C₁₃H₉Fe₂NO₆S in P1̄ | r²SCAN+rVV10 | average Bader volume per N atom: 12.1 Å3 | average Bader volume per H atom: 6.4 Å3 | average Bader volume per Fe atom: 9.3 Å3 | average Bader volume per C atom: 10.1 Å3 | average Bader volume per O atom: 18.9 Å3 | average Bader volume per S atom: 22.8 Å3